r2SCAN+rVV10 run on Ba3AlP3 (barium aluminum phosphide) (Pnma, no. 62) finished: mean electron effective mass = 0.41 electron masses
r2SCAN+rVV10 run on C13H14Br2 (P-1, no. 2) finished: mean electron effective mass = 11.00 electron masses
r2SCAN run on Cs2KTlF6 (cesium potassium thallium fluoride) (Fm-3m, no. 225) finished: mean electron effective mass = 0.88 electron masses
r2SCAN+U run on SrZn2MnF8 (strontium zinc manganese fluoride) (I-4, no. 82) finished: mean electron effective mass = 0.51 electron masses
PBEsol run on K2GaScO4 (P2/m) finished: mean electron effective mass = 0.37 electron masses
r2SCAN run on BaPm2PtO5 (barium promethium platinum oxide) (P4/mbm, no. 127) finished: mean electron effective mass = 0.77 electron masses
r2SCAN run on Gd5Lu3O12 (gadolinium lutetium oxide) (I212121, no. 24) finished: mean electron effective mass = 0.57 electron masses
r2SCAN run on Sr2PuO4 (Pbam) finished: mean electron effective mass = 15.00 electron masses